{"formula": "tetragonal LaNiSn2Ge", "sg": "No. 107", "xc": "DFT (PBEsol)", "density of states within about 0.2 eV of the Fermi level [states/eV per atom]": 0.319, "shear modulus (Hill average) [GPa]": 36.71, "Young's modulus (Hill average) [GPa]": 96.41, "elastic constant C11 [GPa]": 132.2, "elastic constant C12 [GPa]": 60.80, "elastic constant C13 [GPa]": 63.19}